At the r2SCAN+rVV10 level, RbAuGa$_2$Br$_8$ (P-3) shows a distance to the convex hull of 50 meV per atom, a cohesive energy (E$_{coh}$) of 2.84 eV atom⁻¹, a crystallographic density D$_x$ of 4.74 g/cc and a ΔH$_f$ (incl. SOC) of -0.947 eV atom⁻¹.

According to r2SCAN+rVV10, Na2Mg(SO3)2·2H2O (P-1) has a distance to the convex hull of 55 meV per atom, a cohesive energy (E$_{coh}$) of 4.15 eV atom⁻¹ and a crystallographic density D$_x$ of 2.35 g/cc.